Calculated properties

Q: What does G0W0@r2SCAN give for CaPb2O2Br2 (space group Pnma, orthorhombic)?
A: The quasi-particle gap from single-shot GW is 4.48 eV.

Q: What does G0W0@r2SCAN give for SrBi2O6 (space group P-31m, trigonal)?
A: The quasi-particle gap from single-shot GW is 3.12 eV.
When it is measured, the optical gap is 2.0 eV (diffuse reflectance).

Task: estimate the G0W0@r2SCAN result for Sr3Si2O7 (space group P2_1/c, monoclinic).
Answer: quasi-particle gap from single-shot GW 7.05 eV

Task: estimate the G0W0@r2SCAN result for SrPb2(BO3)2 (space group P-3, trigonal).
Answer: quasi-particle gap from single-shot GW 5.34 eV

Q: What does G0W0@r2SCAN give for ZnTc2O8 (space group P-3m1, trigonal)?
A: The quasi-particle gap from single-shot GW is 5.80 eV.